We ran HSE on the neutral Ga vacancy (VGa) (next to 2 As and 2 P) in Ga4P3As in #17 (32-atom cell, from the pure elements) (remark: doubtful: it includes the strain energy of another functional's geometry) and found that its formation energy E_f is 4.68 eV.

When a neutral Pt vacancy in TiTa5Pt2 in P-4m2 (32-atom cell, from the pure elements) is calculated with GGA-PBEsol, the formation energy E_f is 5.51 eV.

We ran r²SCAN on a neutral Al-on-Cu antisite defect (AlCu) (site 2 of 4) in Ag2Cu2Al in #156 (40-atom cell, from the pure elements) and found that its formation energy E_f is -0.26 eV.

When neutral C at an interstitial site (C(i)) in HfTa3Si2 in #42 (36-atom cell, from the pure elements) is calculated with GGA-PBEsol, the formation energy E_f is 1.22 eV.